Calculated properties

LaIrAl (Pbcm) was studied in r2SCAN meta-GGA, where its energy above the hull (EAH) equals 0.0 meV atom⁻¹, its E_coh per atom equals 5.77 eV/atom, its N(EF) equals 0.45 per eV per atom, its unrenormalised electronic heat capacity coefficient equals 3.18 mJ/(mol K²), its calculated density equals 9.20 g cm⁻³ and its heat of formation with spin-orbit effects included equals -0.872 eV/atom.

YMn4Am3O12 (Pm) was studied in r²SCAN+U, where its energy above the hull (EAH) equals 17 meV atom⁻¹, its N(EF) equals 0.03 per eV per atom, its unrenormalised electronic heat capacity coefficient equals 1.6 mJ/(mol K²), its calculated density equals 8.63 g cm⁻³ and its heat of formation with spin-orbit effects included equals -2.818 eV/atom.

Within r2SCAN meta-GGA, Ti8C3Sb2N3 (P-3m1) is found to have an energy above the hull (EAH) of 92 meV atom⁻¹, an E_coh per atom of 6.17 eV/atom, a N(EF) of 0.52 per eV per atom, an unrenormalised electronic heat capacity coefficient of 19.5 mJ/(mol K²), a calculated density of 6.02 g cm⁻³ and a heat of formation with spin-orbit effects included of -1.180 eV/atom.

CoFeGe2O6 (C2/c) was studied in r²SCAN+U, where its constant-volume heat capacity at 50 K equals 23 J/(mol K), its constant-volume heat capacity at 100 K equals 75 J/(mol K), its constant-volume heat capacity at 200 K equals 147 J/(mol K), its constant-volume heat capacity at 298 K equals 185 J/(mol K), its constant-volume heat capacity at 600 K equals 228 J/(mol K) and its constant-volume heat capacity at 1000 K equals 241 J/(mol K).

Within r²SCAN+rVV10, amorphous Si50Na35K15 oxide (remark: a learned potential made the glass; the cells have voids) is found to have a vibrational contribution to the entropy at 300 K of 2.35 k_B per atom and an energy of zero-point motion of 83.2 meV atom⁻¹.

Within r2SCAN meta-GGA, Sr8GaSn2 (C2/m) is found to have an energy above the hull (EAH) of 56 meV atom⁻¹, an E_coh per atom of 2.60 eV/atom, a N(EF) of 0.38 per eV per atom, an unrenormalised electronic heat capacity coefficient of 9.9 mJ/(mol K²), a calculated density of 3.81 g cm⁻³ and a heat of formation with spin-orbit effects included of -0.449 eV/atom.

Within r2SCAN meta-GGA, Y2PdGa (P2_1/m) is found to have an energy above the hull (EAH) of 45 meV atom⁻¹, an E_coh per atom of 4.59 eV/atom, a N(EF) of 0.62 per eV per atom, an unrenormalised electronic heat capacity coefficient of 5.88 mJ/(mol K²) and a calculated density of 6.37 g cm⁻³.

Y4NiGa12 (Im-3m) was studied in r2SCAN meta-GGA, where its energy above the hull (EAH) equals 30 meV atom⁻¹, its E_coh per atom equals 3.84 eV/atom, its N(EF) equals 0.17 per eV per atom, its unrenormalised electronic heat capacity coefficient equals 7.0 mJ/(mol K²) and its calculated density equals 6.70 g cm⁻³.

Within r2SCAN meta-GGA, LaEu3Al8 (R3m) is found to have an energy above the hull (EAH) of 0.0 meV atom⁻¹, an E_coh per atom of 3.74 eV/atom, a N(EF) of 0.52 per eV per atom, an unrenormalised electronic heat capacity coefficient of 14.6 mJ/(mol K²) and a calculated density of 5.14 g cm⁻³.

CsNa3Li12Ge4O16 (I4/m) was studied in r2SCAN meta-GGA, where its vibrational entropy at 50 K equals 43 J/(mol K), its vibrational entropy at 100 K equals 166 J/(mol K), its vibrational entropy at 200 K equals 439 J/(mol K), its vibrational entropy at 298 K equals 677 J/(mol K), its vibrational entropy at 600 K equals 1210 J/(mol K) and its vibrational entropy at 1000 K equals 1645 J/(mol K).

WCuSi (C2/m) was studied in PET-MAD, harmonic, at constant volume, on a structure that the potential relaxed and DFT didn't, where its MLIP harmonic CV(298 K) equals 67.8 J/(mol K).

Within r²SCAN+U, BaCaVO(PO4)2 (P2_1/c) is found to have a vibrational entropy at 50 K of 21 J/(mol K), a vibrational entropy at 100 K of 71 J/(mol K), a vibrational entropy at 200 K of 174 J/(mol K), a vibrational entropy at 298 K of 259 J/(mol K), a vibrational entropy at 600 K of 452 J/(mol K) and a vibrational entropy at 1000 K of 616 J/(mol K).

NbCu2Al (P6_3/mmc) was studied in PBEsol+DMFT, where its linear specific heat coefficient γ equals 3.112 mJ/(mol K²).

OsTeSe (P2_13) (element: Te) was studied in r²SCAN+rVV10, harmonic, where its first phonon band gap edge ratio from r2SCAN (upper/lower, 1 when there is no gap) equals 1.1, its phonon zero-point energy computed with the r2SCAN functional equals 33.3 meV atom⁻¹, its vib. entropy (298 K, r2SCAN) equals 92.1 J/(mol K), its tellurium phonon band centre ωav (r2SCAN) equals 176 cm^-1, its average force constant of the Te atoms from the r2SCAN meta-GGA equals 251 N/m and its RMS displacement of Te along one axis at 0 K (r2SCAN) equals 0.0291 Å.

Ni2S (Cmcm) (on the lattice of Ni2Se) was studied in PBEsol+DMFT, where its linear specific heat coefficient γ equals 11.985 mJ/(mol K²).

AuNiIn (F-43m) (lattice parameters set to AuAgIn values) was studied in PBEsol+DMFT, where its linear specific heat coefficient γ equals 12.246 mJ/(mol K²).